- AgZnPS4 [I-4], electrons: r2SCAN + SOC maximum power factor per unit relaxation time (PF/τ) at 300 K 24 ×10¹⁰ W/(m K² s), maximum power factor per unit relaxation time (PF/τ) at 600 K 39 ×10¹⁰ W/(m K² s), maximum power factor per unit relaxation time (PF/τ) at 900 K 42 ×10¹⁰ W/(m K² s)
- ordered GeSe0.875S0.125 [P-1, #2], hole carriers: r2SCAN + SOC (remark: The undoped crystal's own electrons and holes change the coefficient by 10 μV/K or more up to 10¹⁸ per cm³ at 900 K, and the second set's often at heavier doping and lower temperature too. Those values hang on the gap, and on giving electrons and holes the same relaxation time. r2SCAN usually makes a gap too narrow. HSE06 gives these bands a gap of 1.39 eV) maximum PF/τ at 300 K with a Seebeck coefficient of at least 100 μV/K in magnitude 9.0 ×10¹⁰ W/(m K² s)
- Rb2NaBiF6 [Fm-3m], holes: r2SCAN + SOC (remark: The holes are so heavy that they may hop rather than move in bands, which the calculation assumes) maximum power factor per unit relaxation time (PF/τ) at 300 K 19 ×10¹⁰ W/(m K² s), maximum power factor per unit relaxation time (PF/τ) at 600 K 21 ×10¹⁰ W/(m K² s), maximum power factor per unit relaxation time (PF/τ) at 900 K 21 ×10¹⁰ W/(m K² s)
- LaCuTeS [P21/c], holes: HSE06 + SOC maximum PF/τ at 300 K with a Seebeck coefficient of at least 100 μV/K in magnitude 2.6 ×10¹⁰ W/(m K² s), maximum PF/τ at 600 K with a Seebeck coefficient of at least 100 μV/K in magnitude 14 ×10¹⁰ W/(m K² s)